compound  symmetry  functional  result
FeMnNi  Fmm2  PET-OMat-S (machine-learned potential)  conventional cell volume (12 atoms) 135.7 Å³
PbGe2O6  Pbcn, No. 60  r2SCAN  volume of the unit cell (36 atoms) 378.0 Å³